Calculated properties

Q: What does GGA-PBEsol give for germanium(IV) sulfide (I-42d) (uniaxial strain ∥ [001]: -3%)?
A: The E_strained − E_unstrained is 0.916 meV per atom and the uniaxial stress (tension positive) is -0.391 GPa.

Q: What does r²SCAN give for Mn6NiPt (P4/mmm)?
A: The net magnetization is 0.84 T and the DOS spin polarization at E_F is -15 %.

Task: estimate the BEEF-vdW result for 3R-niobium diselenide (+1% (0001) biaxial strain, out-of-plane dimension fixed).
Answer: lowest zone-center optical phonon frequency (negative if imaginary) 121.5 1/cm

Task: estimate the HSE06+SOC result for positive charge carriers (holes) in Be2GeSiP4 (I-4).
Answer: Seebeck coefficient α for a doping density of 1e+18/cm³ at 900 K 679 μV/K, Seebeck coefficient α for a doping density of 1e+19/cm³ at 900 K 481 μV/K, Seebeck coefficient α for a doping density of 1e+20/cm³ at 900 K 287 μV/K and Seebeck coefficient α for a doping density of 1e+21/cm³ at 900 K 116 μV/K

Task: estimate the r²SCAN result for Y11Mg9Zn4 (Cmmm).
Answer: V/N 25.9 Å³/atom

Task: estimate the r2SCAN+rVV10 result for Y3PtTe (P21/m).
Answer: plasma frequency ω_p 1.74 eV, √⟨v_F²⟩ 2.22 ×10⁵ m/s, ρ_0λ product 39.4 ×10⁻¹⁶ Ω m², minimum plasma frequency 1.38 eV, plasma frequency along the direction where it is highest 1.92 eV and ρ × λ (best axis) 32.4 ×10⁻¹⁶ Ω m²

Task: estimate the r²SCAN result for PTO (P21/m).
Answer: electron polaron coupling constant α 3.89, electron polaron binding energy 212 meV, hole–LO-phonon Fröhlich coupling α_h 4.35, binding energy E_pol of a hole polaron 245 meV, hole effective mass including the polaron correction 8.5 mₑ and mean polar LO phonon energy 52 meV

Q: What does r²SCAN give for Ag7CuAl7BTe16 (11-1) (P2)?
A: The specific surface energy is 0.29 J/m^2.